Computed values

Q: What does r²SCAN give for IrRh2O6 [P42/mnm, no. 136]?
A: The mean atomic volume is 10.4 A^3/atom.

Task: estimate the r²SCAN result for RhVNbTa [P4mm, no. 99].
Answer: Nb–V nearest-neighbor distance 2.70 Å, Ta–V nearest-neighbor distance 2.71 Å and Ta–Rh nearest-neighbor distance 2.74 Å

Task: estimate the HSE06 with spin–orbit coupling result for holes in AgBF4 [Pnma, no. 62] (remark: The holes are so heavy that they may hop rather than move in bands, which the calculation assumes).
Answer: peak thermoelectric power factor per relaxation time at 300 K 6.9 ×10¹⁰ W/(m K² s), peak thermoelectric power factor per relaxation time at 600 K 5.4 ×10¹⁰ W/(m K² s) and peak thermoelectric power factor per relaxation time at 900 K 4.3 ×10¹⁰ W/(m K² s)

Q: What does r2SCAN-L give for BeTe [F-43m]?
A: The ΔE_f is -0.45 eV atom⁻¹.

Q: What does r²SCAN give for Cs incorporated on the K sublattice in KBrF4 [I4/mcm, no. 140] (1/4 substitution)?
A: The calculated largest spacing between adjacent energy levels near the Fermi level is 3.816 eV and the calculated gap between the highest occupied and lowest unoccupied levels is 3.816 eV.

Task: estimate the r2SCAN+rVV10 result for ScTlFr2Br6 [Fm-3m, no. 225].
Answer: convex hull distance ΔE_hull 22 meV atom⁻¹, calculated density 5.12 g/cm^3 and DFT+SOC formation energy -1.789 eV atom⁻¹

Q: What does r²SCAN give for Ni2Re [Immm, no. 71]?
A: The bulk modulus is 298 GPa.

Q: What does r²SCAN give for Pt2CuIn [P4/mmm] (remark: without LO-TO splitting)?
A: The maximum zone-center phonon frequency (no LO-TO splitting) is 193 cm-1.

Task: estimate the r2SCAN+rVV10 result for NbNi2TeSe [Pnma].
Answer: DOS at the Fermi level 0.59 per eV per atom

Q: What does r2SCAN+rVV10 with HSE06 band edges give for a film of BP(110) (F-43m) on Si(100) (Fd-3m), fit 3?
A: The valence band discontinuity ΔE_v (positive if higher in BP) is -0.633 eV and the conduction band discontinuity ΔE_c (positive if higher in BP) is 0.202 eV.

Task: estimate the r²SCAN result for β′-Mg9Si5.
Answer: C11 138 GPa, C12 34.3 GPa, C13 18.4 GPa, C33 142 GPa and C44 28.6 GPa

Task: estimate the BEEF-vdW result for AgPd3 [Cmmm, no. 65].
Answer: DOS within ~0.4 eV of E_F 1.178 states/eV per atom